## AsCl5 in R-3m
r²SCAN+D4 results
computed energy band gap: 1.53 eV